Calculated properties

LaRuSn$_{2}$ intermetallic (space group Cmcm) by r²SCAN → absorption cross section per unit volume of a small sphere in water from 400 to 700 nm 14 μm²/μm³, absorption cross section per unit volume of a small sphere in water from 700 to 1350 nm 4.7 μm²/μm³
Zn$_{8}$Ga$_{2}$Al intermetallic (space group C2/m) by r²SCAN → absorption cross section per unit volume of a small sphere in water from 400 to 700 nm 5.8 μm²/μm³, absorption cross section per unit volume of a small sphere in water from 700 to 1350 nm 2.0 μm²/μm³
YAgGe2 (space group P21/m) by r²SCAN → absorption cross section per unit volume of a small sphere in water from 400 to 700 nm 12 μm²/μm³, absorption cross section per unit volume of a small sphere in water from 700 to 1350 nm 4.4 μm²/μm³
LaIrInGa$_{4}$ intermetallic (space group P4/mmm) by r²SCAN → absorption cross section per unit volume of a small sphere in water from 400 to 700 nm 15 μm²/μm³, absorption cross section per unit volume of a small sphere in water from 700 to 1350 nm 5.4 μm²/μm³
HfZn intermetallic (space group Pm-3m) by r²SCAN → absorption cross section per unit volume of a small sphere in water from 400 to 700 nm 13 μm²/μm³, absorption cross section per unit volume of a small sphere in water from 700 to 1350 nm 3.8 μm²/μm³
ScPt$_{2}$In intermetallic (space group Fm-3m) by r²SCAN → absorption cross section per unit volume of a small sphere in water from 400 to 700 nm 28 μm²/μm³, absorption cross section per unit volume of a small sphere in water from 700 to 1350 nm 2.9 μm²/μm³
Ti$_{2}$VAl intermetallic (space group Cmcm) by r²SCAN → absorption cross section per unit volume of a small sphere in water from 400 to 700 nm 11 μm²/μm³, absorption cross section per unit volume of a small sphere in water from 700 to 1350 nm 4.0 μm²/μm³
Ag$_{5}$ZnAl intermetallic (space group Cmcm) by r²SCAN → absorption cross section per unit volume of a small sphere in water from 400 to 700 nm 20 μm²/μm³, absorption cross section per unit volume of a small sphere in water from 700 to 1350 nm 3.0 μm²/μm³
YZn$_{2}$ intermetallic (space group Imma) by r²SCAN → absorption cross section per unit volume of a small sphere in water from 400 to 700 nm 25 μm²/μm³, absorption cross section per unit volume of a small sphere in water from 700 to 1350 nm 6.1 μm²/μm³
Ba2Au6GaBi (space group C2/m) by r²SCAN → absorption cross section per unit volume of a small sphere in water from 400 to 700 nm 24 μm²/μm³, absorption cross section per unit volume of a small sphere in water from 700 to 1350 nm 5.0 μm²/μm³
Ca$_{2}$LaPd$_{9}$ intermetallic (space group R-3m) by r²SCAN → absorption cross section per unit volume of a small sphere in water from 400 to 700 nm 17 μm²/μm³, absorption cross section per unit volume of a small sphere in water from 700 to 1350 nm 4.5 μm²/μm³
Mg$_{5}$NiAu$_{6}$ intermetallic (space group Immm) by r²SCAN → absorption cross section per unit volume of a small sphere in water from 400 to 700 nm 12 μm²/μm³, absorption cross section per unit volume of a small sphere in water from 700 to 1350 nm 2.9 μm²/μm³
barium strontium arsenide BaSrAs$_{2}$ (space group Cm) by r²SCAN+rVV10 → absorption cross section per unit volume of a small sphere in water from 400 to 700 nm 8.2 μm²/μm³, absorption cross section per unit volume of a small sphere in water from 700 to 1350 nm 2.7 μm²/μm³
Co$_{5}$Ir intermetallic (space group P-62m) by r²SCAN → absorption cross section per unit volume of a small sphere in water from 400 to 700 nm 9.1 μm²/μm³, absorption cross section per unit volume of a small sphere in water from 700 to 1350 nm 3.1 μm²/μm³
CeAcVN4 (space group Cmcm) by r²SCAN → absorption cross section per unit volume of a small sphere in water from 400 to 700 nm 12 μm²/μm³, absorption cross section per unit volume of a small sphere in water from 700 to 1350 nm 3.4 μm²/μm³
Sc2HfRu3 (space group P-3m1) by r²SCAN → absorption cross section per unit volume of a small sphere in water from 400 to 700 nm 12 μm²/μm³, absorption cross section per unit volume of a small sphere in water from 700 to 1350 nm 10 μm²/μm³
AsLiOPa (space group P4/nmm) by r²SCAN → absorption cross section per unit volume of a small sphere in water from 400 to 700 nm 9.6 μm²/μm³, absorption cross section per unit volume of a small sphere in water from 700 to 1350 nm 7.2 μm²/μm³
Cu$_{4}$AgZn$_{5}$ intermetallic (space group P4/mmm) by r²SCAN → absorption cross section per unit volume of a small sphere in water from 400 to 700 nm 26 μm²/μm³, absorption cross section per unit volume of a small sphere in water from 700 to 1350 nm 0.48 μm²/μm³
yttrium nickel nitride Y$_{2}$NiN$_{2}$ (space group I4/mmm) by r²SCAN → absorption cross section per unit volume of a small sphere in water from 400 to 700 nm 20 μm²/μm³, absorption cross section per unit volume of a small sphere in water from 700 to 1350 nm 12 μm²/μm³
Sn4SbSe3 (space group I4/mmm) by r²SCAN+rVV10 → absorption cross section per unit volume of a small sphere in water from 400 to 700 nm 9.7 μm²/μm³, absorption cross section per unit volume of a small sphere in water from 700 to 1350 nm 3.1 μm²/μm³
lanthanum magnesium germanide LaMg$_{2}$Ge$_{2}$ (space group I4/mmm) by r²SCAN → absorption cross section per unit volume of a small sphere in water from 400 to 700 nm 15 μm²/μm³, absorption cross section per unit volume of a small sphere in water from 700 to 1350 nm 5.1 μm²/μm³
calcium platinum germanide Ca$_{4}$Pt$_{3}$Ge (space group Pmm2) by r²SCAN → absorption cross section per unit volume of a small sphere in water from 400 to 700 nm 18 μm²/μm³, absorption cross section per unit volume of a small sphere in water from 700 to 1350 nm 8.1 μm²/μm³
MgRh5Zn4 (space group P4/mmm) by r²SCAN → absorption cross section per unit volume of a small sphere in water from 400 to 700 nm 21 μm²/μm³, absorption cross section per unit volume of a small sphere in water from 700 to 1350 nm 6.4 μm²/μm³
As$_{2}$S$_{3}$SnY$_{6}$ (space group C2/m) by r²SCAN → absorption cross section per unit volume of a small sphere in water from 400 to 700 nm 15 μm²/μm³, absorption cross section per unit volume of a small sphere in water from 700 to 1350 nm 15 μm²/μm³